DFT results

DFT-PBEsol run on TiNb6Al (Amm2, orthorhombic) finished: unit cell volume (16 atoms) = 274.7 Å³
DFT-r2SCAN run on La3AgO5 (Pnma, orthorhombic) finished: unit cell volume = 605.5 Å³, number of formula units Z = 4, volume per atom = 16.82 Å³
DFT-PBEsol run on ZrRhCuSn (F-43m) finished: unit cell volume = 262.8 Å³, number of atoms in the cell = 16
MS1 run on Zr2Co (I4/mcm, tetragonal) finished: unit cell volume = 219.4 Å³, number of atoms in the cell = 12
PET-OMAD-S (machine-learned potential) run on VNiGa (P63/mmc, hexagonal) finished: volume of the unit cell = 73.68 Å³, number of formula units Z = 2, volume per atom = 12.28 Å³
DFT-PBEsol run on KTlBa2Br6 (R3, rhombohedral) finished: conventional cell volume (hexagonal axes, Z = 3) = 1234 Å³
DFT-r2SCAN run on Ti4Pd (I4/mmm, tetragonal) finished: unit cell volume = 164.6 Å³, number of formula units Z = 2, volume per atom = 16.46 Å³
MACE-MPA-0 (machine-learned potential) run on Ag3PO4 (trisilver phosphate) (C2/c, monoclinic) finished: unit cell volume = 467.2 Å³, number of formula units Z = 4, volume per atom = 14.60 Å³
r²SCAN+U+rVV10 run on NaVBr4 (P-1, triclinic) finished: unit cell volume = 164.8 Å³, number of atoms in the cell = 6
HISS run on CuBi2CrO6 (C2/m, monoclinic) finished: volume of the unit cell = 237.3 Å³, number of formula units Z = 2
optPBE-vdW run on MgZn4S4Se (Imm2, orthorhombic) finished: volume of the conventional unit cell = 432.6 Å³, number of atoms in the cell = 20, volume per atom = 21.63 Å³
HSE12s run on Ir10NiPt (I4/mmm, tetragonal) finished: unit cell volume (Z = 2) = 329.1 Å³